{"compound": "tetragonal Ag2PtHf", "space_group": "#139", "method": "HSE06", "unit-cell volume [Å³]": 139.3, "number of atoms in the cell": 8}